Computed values

At the HSE06 hybrid DFT level, tetragonal Pb2Zn2BiSbF2 in P4mm, no. 99 shows a wavenumber of the lowest-lying optical phonon at the Brillouin zone centre (negative if imaginary) of 13.86 cm-1.
According to DFT (PBEsol), triclinic Pd10SeS7 in P1, no. 1 (+1% uniaxial deformation along [010]) has a N(E) within ~0.4 eV of EF of 0.427 states/eV per atom, an E_strain of 0.457 meV/atom and a uniaxial stress (tension positive) of 0.887 GPa.
At the PBEsol+D3(BJ) level, tetragonal CaLa2Zn in P4/mmm, no. 123 ((100) plane strained biaxially by +1.6%) shows a volume per atom of 29.2 A^3/atom.
According to r2SCAN+rVV10 with HSE06 band edges, a substitutional O impurity at the S site in 4H-SnS2 (2b site at fractional coordinates 1/3, 2/3, 0.38, optimal growth conditions for forming this defect) has an E_f(q = +2, EF = E_VBM) of 0.60 eV, an E_f(q = +1, EF = E_VBM) of 0.59 eV and an E_f(q = 0, EF = E_VBM) of 0.71 eV.
At the PET-OMat-S (machine-learned potential) level, Mn2Fe5Co in R3m shows an incompressibility of 98 GPa.
At the r2SCAN meta-GGA level, monoclinic NaErSi2O6 in C2/c, no. 15 shows an effective hole mass 8° away from the [10−1] direction of 1.8 m₀, a hole mass along the b-axis of 2.3 m₀ and an effective hole mass 27° away from the [101] direction of 7.2 m₀.
At the r2SCAN meta-GGA level, tetragonal Zr2Pd3Cu in P4mm, no. 99 shows a plasma frequency of 4.0 eV, a vF,rms of 0.59 ×10⁶ m/s, a spin-summed Fermi-level DOS of 0.30 per eV per atom, an electron-phonon coupling strength of 0.17, a transport e-ph coupling strength (λtr) of 0.16 and a phonon energy at which the cumulative transport electron-phonon coupling reaches half its total of 14 meV.
At the MACE-MPA-0 (machine-learned potential) level, tetragonal TiTa2Si2 in P4/mbm, no. 127 shows a volume per atom of 15.2 A^3/atom.
According to r2SCAN meta-GGA, paired B-on-Si and Si-on-B antisites in triclinic Ba3Si2B6O16 in P-1, no. 2 (charge: 0) has an E_f (close antisite pair) of 0.79 eV.
At the r2SCAN+rVV10 level, paired Sb-on-Si and Si-on-Sb antisites in trigonal Sb4SiTe7 in P-3m1, no. 164 (charge: 0) shows an E_f (close antisite pair) of 0.08 eV.
According to r2SCAN meta-GGA, L21 Au2MnIn has a lightness in the CIE L*a*b* color space of 82, an a* of 3, a b* coordinate in CIELAB colour space of 2 and a C* (CIELAB color) of 4.
According to HSE06 hybrid DFT, O vacancy in rock-salt SrO in Fm-3m (remark: further charges may be stable) has an E(2+/+) - E_VBM of 2.17 eV, an E_CBM - E(2+/+) of 2.62 eV, an E(+/0) - E_VBM of 3.82 eV and an E_CBM - E(+/0) of 0.98 eV.
At the PBE0 level, a H–Y defect pair (H_i–Y_Ca) in cubic CaF2 in Fm-3m, no. 225 (remark: the host may rearrange around Y_Ca–H_i(-1)) shows an E(0/-) - E_VBM of 9.37 eV.
According to r2SCAN meta-GGA, orthorhombic CsKZnH4 in Cmcm, no. 63 has an energy above the ground-state hull of 52 meV/atom, a cohesive energy of 2.05 eV atom⁻¹ and a crystallographic density Dx of 2.76 g/cm³.
At the r2SCAN meta-GGA level, ZrWRh6 in P4/mmm shows a Fermi-level density of states of 0.54 per eV per atom.
At the r2SCAN+U level, SrNiO(BO3) in Pnma (remark: the magnetic order is undecided) shows a maximum local magnetic moment of 1.00 Bohr magnetons, a μ_0M_s of 0.15 T and an energy gain of the FM state over the most stable alternative spin configuration of 0.0 meV per magnetic atom.
According to r2SCAN meta-GGA, rhombohedral Sc4Pt2Zn in R-3m, no. 166 has an elastic modulus c11 of 153 GPa, an elastic modulus c12 of 96.7 GPa, an elastic modulus c13 of 78.0 GPa, an elastic modulus c33 of 156 GPa, an elastic modulus c44 of 45.8 GPa and an elastic modulus c14 of 1.0 GPa.
At the r2SCAN+rVV10 level, Ba2SnSbAs in P21/m shows an electric field gradient Vzz at Sn of -12.2 ×10²¹ V/m², an EFG asymmetry parameter η at the Sn site of 0.14, an electric field gradient Vzz at Sb of -30.6 ×10²¹ V/m², an EFG asymmetry parameter η at the Sb site of 0.55, a Sb quadrupolar coupling constant CQ (absolute value) of 401 MHz and a highest zero-field quadrupole resonance frequency of the Sb nuclei of 114 MHz.
According to HSE06 hybrid DFT, monoclinic Li2CrUSe4 in P2/m, no. 10 has a computed band gap of 0.36 eV.
At the r2SCAN meta-GGA level, SrZrSi3O9 in P-6c2 (at 600 K) shows a phonon thermal conductivity of 1.9 W/m-K, a phonon thermal conductivity of the isotopically pure crystal of 1.9 W/m-K, a polycrystalline lattice thermal conductivity (100 nm grain size) of 1.7 W/m-K, a lattice heat diffusivity of 0.73 mm²/s, a CV/V of 2.63 MJ/(m³ K) and an anharmonic phonon linewidth as a percentage of phonon frequency (weighted by heat capacity) of 3.8.
According to HSE06 hybrid DFT, a tetragonal ZrGaSe(100) slab in P4/nmm, no. 129 (9.1 Å thin film) (remark: doubtful: it includes the strain energy of another functional's geometry) has a surface energy per unit area of 1.45 J m-2.
According to LDA (VWN), Pd2AuZn3 in P4/mmm (+1.5% biaxial strain in the (001) plane, other dimensions held) has a N(E) within ~0.2 eV of EF of 0.325 states/eV per atom.
According to r2SCAN meta-GGA, hexagonal BaAl(BO3)F2 in P-62c, no. 190 (T = 600 K) has a force from third-order IFCs as % of that from second-order IFCs at classical thermal displacements of 20, a 100 × τ_4ph⁻¹/τ_total⁻¹ for heat-carrying modes of 18 and a Wigner coherence term as a percentage of total κL of 22.
At the r2SCAN meta-GGA level, tetragonal HfW3 in P4/mmm, no. 123 (in the unit cell of HfNb3) shows a phonon resistivity ρph perpendicular to c at T = 300 K of 19.12 μΩ cm, a c-axis electron-phonon resistivity at 300 K of 20.00 μΩ cm, an e-ph coupling constant of 0.779 and an electronic mean free path ℓ at 300 K of 4.548 nm.